Computed values

* B2 ScPt (Pm-3m): SevenNet-l3i5 (machine-learned potential) cell volume (2 atoms) 36.13 Å³
* K3NaO2 (P42/mcm): HSE06 conventional cell volume (12 atoms) 238.0 Å³